Calculated properties

ZrSeO₃F₂ (space group Pnma) / a learned potential, harmonic, on a structure that the potential relaxed and DFT didn't / vibrational entropy at 298 K by a learned potential: 147.7 J/(mol K)